crystal & space group & system & method & remark & result \\
\hline
orthorhombic In$_{2}$GaAlSb$_{4}$ & Amm2, No. 38 & +1% biaxial strain in the (001) plane & DFT-r2SCAN & without LO-TO splitting & maximum zone-center phonon frequency (no LO-TO splitting) 300 cm-1 \\
hexagonal Y$_{2}$AgCuO$_{4}$ & P$\bar{6}$m2, No. 187 & - & DFT-r2SCAN & - & 2p orbital population per O atom (occupied states) 5.0; occupied O 2p band centre relative to the VBM -3.46 eV \\
trigonal Ti$_{4}$FeAl$_{2}$O & P$\bar{3}$m1, No. 164 & - & DFT-r2SCAN & doubtful & volume per atom 14.1 Å³/atom \\
AgNiSe3 & C2/m & - & DFT-r2SCAN & - & formation energy from the elements -0.18 eV/atom \\
Ba3GaSb3 & Cmce & - & DFT-HSE06 & - & calculated direct band gap 0.66 eV; calculated SOC-corrected band gap 0.46 eV; calculated direct band gap with SOC 0.46 eV \\
tetragonal RhCo$_{2}$Ni$_{2}$Al$_{5}$ & P4/mmm, No. 123 & - & DFT-PBEsol & - & volume per atom 11.8 Å³/atom \\
trigonal Ho$_{2}$O$_{2}$Se & P$\bar{3}$m1, No. 164 & n-type conduction & r²SCAN+SOC & - & peak relaxation-time-normalized power factor at 300 K 6.7 ×10¹⁰ W/(m K² s); peak relaxation-time-normalized power factor at 600 K 22 ×10¹⁰ W/(m K² s); peak relaxation-time-normalized power factor at 900 K 40 ×10¹⁰ W/(m K² s) \\
monoclinic RuBiSb (010) & P2$_{1}$/c, No. 14 & 13.6 Å film & SCAN+rVV10 & - & CBM depth below vacuum 4.63 eV \\
trigonal NaSrPuCl$_{6}$ & P$\bar{3}$1c, No. 163 & - & r²SCAN+U & - & J$_{s}$ 0.22 T \\
orthorhombic SrIrNi & Imma, No. 74 & +1.6% uniaxial strain along [100] & r²SCAN-L & - & DOS near E$_{F}$ (about ±0.2 eV) 0.766 states/eV per atom \\
cubic ordered GaAs$_{0.875}$P$_{0.125}$ & F$\bar{4}$3m, No. 216 & substitutional Mg on the Ga site (Mg$_{Ga}$), site 16e at 0.62 0.62 0.62, in the growth that favours it most & r²SCAN with HSE06 band edges & - & E$_{form}$ (E$_{F}$ at midgap) 0.25 eV \\
monoclinic TeSe$_{2}$O$_{6}$ & P2$_{1}$/c, No. 14 & n-type conduction & r²SCAN+SOC & - & S at carrier concentration 1e+18 cm⁻³ and T = 900 K -648 uV/K; S at carrier concentration 1e+19 cm⁻³ and T = 900 K -452 uV/K; S at carrier concentration 1e+20 cm⁻³ and T = 900 K -267 uV/K; S at carrier concentration 1e+21 cm⁻³ and T = 900 K -124 uV/K \\